Computed values

YGaN2 (Pna21) was studied in r2SCAN with independent particles and HSE06's gap, at 589 nm, where its Δn at 589 nm (for hν < direct E<sub>g</sub>) equals 0.080 and its n at 589 nm (for ħω < direct E<sub>g</sub>) equals 2.44.